Simulation summary

We ran r2SCAN+D3(BJ) on V2W2S5Te3 (P3m1, #156) (remark: another spin order may be lower) and found that its net moment is 1.85 μB/formula unit. When CaZn2Sb2 (P-3m1) is calculated with HSEsol, the net magnetic moment is 0.00 μB/formula unit. We ran PBEsol on FeCdOS (R3m, #160) (remark: another spin order may be lower) and found that its total magnetic moment is 3.72 μB per formula unit. When magnesium manganese sulfide (MgMn2S4) (Fd-3m, #227) is calculated with PBEsol (remark: another spin order may be lower), the total magnetic moment is 4.01 μB/formula unit. We ran r2SCAN+rVV10 on SF7B (R3, #146) and found that its net moment is 0.00 μB/formula unit. We ran LDA on manganese ruthenium silicide (MnRu5Si4) (P4/mmm, #123) (remark: not the ground state) and found that its total magnetic moment is 3.47 μB/formula unit. We ran HSE06 on uranium platinum silicide (UPt2Si2) (P4/nmm, #129) (remark: other calculations of this phase find no net moment) and found that its net moment is 2.15 μB/formula unit. When lanthanum oxide (La2O) (P4/mmm, #123) is calculated with r2SCAN+rVV10, the total spin moment is 0.00 μB per formula unit. When GaCdSbTe (Pmn21, #31) is calculated with HSE06, the total magnetic moment is 0.00 μB per formula unit. We ran r2SCAN on lanthanum niobium oxide (LaNb2O6) (C2/m, #12) and found that its total spin moment per formula unit is 0.00 μB. When scandium zirconium nitride (ScZrN2) (I41/amd, #141) is calculated with r2SCAN, the total spin moment is 0.00 μB per formula unit. When manganese chromium hafnium nitride (Mn2CrHf2N5) (P1, #1) is calculated with r2SCAN+rVV10, the magnetic moment is 0.00 μB per formula unit. When FeSbO4 (Cmmm, #65) is calculated with r2SCAN, the total spin moment per formula unit is 0.00 μB. We ran r2SCAN+rVV10 on HgB2O3F2 (P31m) and found that its magnetic moment is 0.00 μB/formula unit. When potassium selenide (K5Se3) (I4/m, #87) is calculated with r2SCAN+rVV10, the total magnetic moment is 0.00 μB per formula unit. When the Ir-Pt-Ag compound IrPtAg2 (P4/mmm, #123) is calculated with LDA, the net moment is 0.00 μB/formula unit. We ran r2SCAN+U on palladium chromium titanium oxide (PdCrTiO6) (P42nm, #102) and found that its total magnetic moment per formula unit is 2.00 μB. When hafnium titanium oxide (Hf2TiO6) (Pbcn, #60) is calculated with r2SCAN, the magnetic moment is 0.00 μB per formula unit. We ran r2SCAN on LaAsO4 (I41/a, #88) and found that its net magnetic moment is 0.00 μB per formula unit. We ran r2SCAN+rVV10 on copper aluminum chloride (CuAlCl4) (Pc, #7) and found that its net moment is 0.00 μB/formula unit. When gold ruthenium oxide (AuRuO3) (C2/m, #12) is calculated with r2SCAN, the total magnetic moment is 0.00 μB/formula unit. When titanium molybdenum nitride (TiMoN2) (P3m1, #156) is calculated with PBE, the magnetic moment is 0.19 μB per formula unit. When Al2Cu2Se3S (C2, #5) is calculated with r2SCAN+rVV10, the total magnetic moment is 0.00 μB per formula unit. We ran r2SCAN on the Zr-Co-Rh-In compound ZrCoRhIn (F-43m, #216) and found that its total magnetic moment is 0.00 μB per formula unit. We ran r2SCAN+rVV10 on Tl2ZnF4 (I4/mmm) and found that its total spin moment is 0.00 μB/formula unit. When Sc2Ge2O7 (I-42d, #122) is calculated with r2SCAN, the total magnetization per formula unit is 0.00 Bohr magnetons. When lutetium platinum boride (LuPt2B) (P6222, #180) is calculated with r2SCAN, the net magnetic moment is 0.00 μB per formula unit. We ran r2SCAN+rVV10 on the Li-Ba-Ag compound Li5BaAg2 (Immm, #71) and found that its net magnetic moment is 0.00 μB per formula unit. We ran HSE06 on karrooite (Ti2MgO5) (Cmcm, #63) and found that its net moment is 0.00 μB/formula unit. We ran r2SCAN on cesium palladium thallium sulfide (Cs2Pd3TlS2) (P-3m1, #164) and found that its total magnetic moment is 0.00 μB per formula unit. When erbium palladium arsenide (ErPdAs) (F-43m, #216) is calculated with HSE06 (remark: other calculations of this phase find no net moment), the magnetic moment is 3.0 μB per formula unit. We ran PBEsol on Cu2Mn2PAs (P4mm) and found that its net magnetic moment is 0.02 μB/formula unit.